DFT results

1. RbSnPS₄ [P2₁/m, no. 11]: r2SCAN+rVV10 first-neighbor distance r(P–S) 2.02 Å, first-neighbor distance r(Sn–S) 2.70 Å, first-neighbor distance r(Rb–S) 3.32 Å
2. Li₄CaEuGe₂ [Pmm2, no. 25]: r2SCAN meta-GGA distance between nearest lithium atoms 2.61 Å, first-neighbor distance r(Li–Ge) 2.68 Å, first-neighbor distance r(Ca–Ge) 3.12 Å, first-neighbor distance r(Eu–Ge) 3.14 Å
3. SrLa₂Se₃ [Immm, no. 71]: r2SCAN+rVV10 first-neighbor distance r(La–Se) 3.05 Å, first-neighbor distance r(Sr–Se) 3.06 Å
4. Rb₂PbSi₂O₇ [C2/c, no. 15]: r2SCAN meta-GGA first-neighbor distance r(Si–O) 1.60 Å, first-neighbor distance r(Pb–O) 2.15 Å, first-neighbor distance r(Rb–O) 2.81 Å